Calculated properties

Within optB86b-vdW, TaIr3Al2 (P4/mmm) (at 20 GPa) is found to have a DOS near E_F (about ±0.2 eV) of 0.249 states/eV per atom.
Within r2SCAN meta-GGA, Ba2AlNbO6 (R-3m) is found to have a B/G of 1.98, a longitudinal sound velocity v_L of 6.21 km s⁻¹, a transverse wave speed c_T of 3.41 km s⁻¹, an average speed of sound of 3.80 km s⁻¹, a Debye temperature T_D of 476 K and a κ_L,min of 1.3 W m⁻¹ K⁻¹.
RuAl(110) (Pm3̄m) grown on Ag₂O₃(010) (Fdd2) was studied in r2SCAN+rVV10, where its minimum interfacial distance equals 1.71 Å and its dipole-induced potential shift at the interface equals -1.34 eV.
Ra4NiRe2O12 (R-3m) was studied in r2SCAN+U, where its Ni magnetic moment equals 1.75 μB.
Fm-3m Ir(111) on P6/mmm ZrB2(0001) was studied in r2SCAN+rVV10, where its W_sep equals 6.13 J m⁻², its minimum interfacial distance equals 2.60 Å and its work function of Ir minus that of ZrB₂ equals 0.892 eV.
Within r2SCAN+rVV10, P-3m1 MgBr2(0001) on I-42d CuInSe2(101) is found to have a W_sep of 0.155 J m⁻², a minimum interfacial distance of 3.50 Å and a dipole-induced potential shift at the interface of -0.0705 eV.
Within r2SCAN meta-GGA, ordered YGa₀.₅Al₁.₅ (Pmm2) is found to have an ε_2^inter(3 eV) of 16 and an ε_2^inter(5 eV) of 7.2.
BaCdFSb (P4/nmm) was studied in r2SCAN+SOC (remark: The undoped crystal's own electrons and holes change the coefficient by 10 μV/K or more up to 10¹⁹ per cm³ at 600 K and up to 10¹⁹ at 900 K, and the second set's often at heavier doping and lower temperature too. Those values, of which some even have their sign reversed, hang on the gap, and on giving electrons and holes the same relaxation time. r2SCAN usually makes a gap too narrow. HSE06 gives these bands a gap of 0.65 eV), where its intrinsic thermopower at 300 K with a scattering rate proportional to the density of states equals -528 μV K⁻¹, its intrinsic thermopower at 600 K with a scattering rate proportional to the density of states equals -311 μV K⁻¹ and its intrinsic thermopower at 900 K with a scattering rate proportional to the density of states equals -243 μV K⁻¹.
Within r2SCAN meta-GGA, Al₃Au₇Ca₂ (P2/m) is found to have a compression modulus of 102 GPa.
Within r2SCAN+rVV10, C5H4ClN2O2Rh (P21/c) is found to have a shortest N–H bond length of 1.02 Å, a shortest C–H bond length of 1.08 Å, a shortest C–O bond length of 1.14 Å, a shortest C–N bond length of 1.34 Å, a shortest Rh–C bond length of 1.83 Å and a shortest Rh–Cl bond length of 2.39 Å.
I₆KNaSn₂ (R3) was studied in r2SCAN+rVV10, where its EFG V_zz (K) equals 0.49 ×10²¹ V/m², its η_Q(K) equals 0.00, its K NQCC (absolute value) equals 0.720 MHz, its highest zero-field quadrupole resonance frequency of the K nuclei equals 0.360 MHz, its EFG V_zz (Na) equals 0.082 ×10²¹ V/m² and its η_Q(Na) equals 0.00.
Cu₂Ga₃La (P6/mmm) was studied in r2SCAN meta-GGA, where its ε_2^inter(3 eV) equals 15 and its ε_2^inter(5 eV) equals 9.3.